Simulation summary

Calculations on TiSnTaSe6 (P3m1) with rVV10 (remark: without LO-TO splitting) yield an ω_max(Γ) of 268 cm⁻¹.
With r2SCAN, we obtain for Ta3CoB3 (Cmcm) a compression modulus of 279 GPa.